Simulation summary

| crystal | symmetry | functional | result |
|---|---|---|---|
| Sr2TiVN4 | P4mm | r2SCAN meta-GGA | magnetic moment per formula unit 0.00 μB |
| Cd₅OS₄ | I4̄ | r2SCAN meta-GGA | magnetic moment 0.00 μB/formula unit |